## LiGaTeCl2 (Pmn2_1, orthorhombic)
r2SCAN meta-GGA results
electron Fröhlich coupling constant α: 2.18
electron Fröhlich polaron binding energy E_pol: 55.9 meV
ε∞ (polaron model input): 4.22
static dielectric constant ε0 in the Fröhlich polaron model: 7.6

## K2SiP2 (Ibam, orthorhombic)
r2SCAN+rVV10 results
electron Fröhlich coupling constant α: 1.65
electron Fröhlich polaron binding energy E_pol: 49.5 meV
Fröhlich coupling constant for holes: 2.18
large hole polaron binding energy: 64.0 meV
⟨ħω_LO⟩: 30 meV
static dielectric constant ε0 in the Fröhlich polaron model: 8.8

## thallium hexafluorogermanate (Tl2GeF6) (Fm-3m, cubic)
r2SCAN meta-GGA results
electron Fröhlich coupling constant α: 6.20
Fröhlich coupling constant for holes: 11.85
⟨ħω_LO⟩: 23 meV
ε∞ (polaron model input): 2.61
static dielectric constant ε0 in the Fröhlich polaron model: 13.8

## Ba2BiTaO6 (C2/m)
r2SCAN meta-GGA results
electron Fröhlich coupling constant α: 1.99
electron Fröhlich polaron binding energy E_pol: 138.6 meV
⟨ħω_LO⟩: 68 meV
ε∞ (polaron model input): 5.14
static dielectric constant ε0 in the Fröhlich polaron model: 107.5

## Ga4SnTeSe3 (Pnma, orthorhombic)
r2SCAN+rVV10 results
electron Fröhlich coupling constant α: 0.50
electron Fröhlich polaron binding energy E_pol: 12.9 meV
Fröhlich coupling constant for holes: 0.46
large hole polaron binding energy: 11.8 meV
⟨ħω_LO⟩: 26 meV

## Mg2Zn3Se5 (I-4m2, tetragonal)
r2SCAN meta-GGA results
electron Fröhlich coupling constant α: 0.52
electron Fröhlich polaron binding energy E_pol: 17.7 meV
Fröhlich coupling constant for holes: 1.26
large hole polaron binding energy: 43.4 meV
⟨ħω_LO⟩: 34 meV
ε∞ (polaron model input): 5.44

## Cu2CdBr4 (I-4, tetragonal)
r2SCAN meta-GGA results
electron Fröhlich coupling constant α: 1.41
electron Fröhlich polaron binding energy E_pol: 22.1 meV
Fröhlich coupling constant for holes: 3.69
large hole polaron binding energy: 60.3 meV
⟨ħω_LO⟩: 15 meV
ε∞ (polaron model input): 4.37

## YAgCr2O8 (I-4, tetragonal)
r2SCAN meta-GGA results
electron Fröhlich coupling constant α: 2.65
electron Fröhlich polaron binding energy E_pol: 126.6 meV
Fröhlich coupling constant for holes: 5.15
large hole polaron binding energy: 256.4 meV
⟨ħω_LO⟩: 46 meV
ε∞ (polaron model input): 5.70